First-principles data

LDA gives GeBi2S2Te2 [R3m] a cell volume V (hexagonal axes, 21 atoms) of 556.8 Å³.

r2SCAN predicts that IrLa2Si [Cmc21] has a cell volume V of 396.6 Å³ and a number of atoms in the cell of 16.

r2SCAN+rVV10 predicts that MnK4S4 [P42/nmc] has a cell volume V (Z = 2) of 506.3 Å³.

MACE-MPA-0 (machine-learned potential) predicts that SnZrSrBaO6 [F-43m] has a cell volume V of 585.4 Å³, a number of atoms in the cell of 40 and a volume per atom of 14.64 Å³.

r2SCAN+rVV10 gives Hg2Rh2Nb3 [I4/mmm] a cell volume V of 240.1 Å³, a number of atoms in the cell of 14 and a volume per atom of 17.15 Å³.

r2SCAN predicts that MgS [P4] has a cell volume V of 1416 Å³ and a number of atoms in the cell of 78.

r2SCAN+D3(BJ) gives Nb3S5Se [P3m1] a cell volume V (Z = 1) of 178.2 Å³ and a volume per atom of 19.80 Å³.

AM05 predicts that Si3Ge2Sn [Imm2] has a cell volume V (Z = 2) of 280.0 Å³ and a volume per atom of 23.33 Å³.

PET-OMat-S (machine-learned potential) gives VNi [P4/mmm] a cell volume V (Z = 1) of 23.71 Å³.

PBE gives tetragonal Fe2BaAs2 a cell volume V (10 atoms) of 202.0 Å³.

HSE06 predicts that AlGa3P3Sb [Amm2] has a cell volume V of 358.4 Å³ and a number of atoms in the cell of 16.

rev-vdW-DF2 gives Ti2Ag [I4/mmm] a cell volume V (Z = 2) of 102.4 Å³.

r2SCAN predicts that BiZnSrH [P63mc] has a cell volume V of 183.6 Å³, a number of formula units Z of 2 and a volume per atom of 22.95 Å³.

r2SCAN predicts that Li3CuS2 [P-4m2] has a cell volume V of 87.96 Å³, a number of atoms in the cell of 6 and a volume per atom of 14.66 Å³.

LDA predicts that Al3Ir2Sc [P6/mmm] has a cell volume V of 94.34 Å³ and a number of formula units Z of 1.

PBEsol predicts that IrRaSb [P213] has a cell volume V (12 atoms) of 353.8 Å³ and a volume per atom of 29.48 Å³.

r2SCAN gives Zr2BaLiF11 [I4/m] a cell volume V (60 atoms) of 753.6 Å³ and a volume per atom of 12.56 Å³.

r2SCAN gives La2YC3O9F3 [Amm2] a cell volume V (36 atoms) of 429.0 Å³.

PBEsol gives FeAgNi [I4mm] a cell volume V of 77.13 Å³ and a number of atoms in the cell of 6.

PBEsol gives wurtzite CdO [P63mc] a cell volume V (4 atoms) of 65.17 Å³.

MEAM (force field) gives Cu3Pt2 [R-3m] a cell volume V (hexagonal axes) of 201.5 Å³ and a number of atoms in the cell of 15.

r2SCAN predicts that LuRhPtSn [F-43m] has a cell volume V of 288.5 Å³ and a number of formula units Z of 4.

MACE-MPA-0 (machine-learned potential) gives TaNbB2 [R-3m] a cell volume V (hexagonal axes, 12 atoms) of 146.4 Å³.

r2SCAN predicts that Nd3CaTe4 [I4/mmm] has a cell volume V (16 atoms) of 513.9 Å³.

r2SCAN gives InMg2Li2 [P4/mbm] a cell volume V (Z = 2) of 199.6 Å³.

r2SCAN+SOC gives Hg5ZnLa2Si2 [Amm2] a cell volume V of 449.6 Å³, a number of formula units Z of 2 and a volume per atom of 22.48 Å³.

SevenNet-l3i5 (machine-learned potential) predicts that Cu2ClF [P4/mmm] (remark: doubtful: it relaxed to a cell whose proportions differ from the given one's by over 8%) has a cell volume V of 61.23 Å³ and a number of formula units Z of 1.

r2SCAN predicts that Ag5Sc4Y [P4/mmm] has a cell volume V (Z = 1) of 206.6 Å³ and a volume per atom of 20.66 Å³.

PET-OMAD-S (machine-learned potential) gives PdCs2Te2 [Immm] a cell volume V (10 atoms) of 371.2 Å³.

rVV10 gives ordered SnS0.5Te0.5 [Pmn21] a cell volume V of 242.4 Å³ and a number of atoms in the cell of 8.

mBEEF gives rutile SnO2 [P42/mnm] a cell volume V of 72.92 Å³ and a number of atoms in the cell of 6.

PBE+D3(BJ) predicts that Mo3TaS8 [P-6m2] has a cell volume V (12 atoms) of 211.6 Å³ and a volume per atom of 17.63 Å³.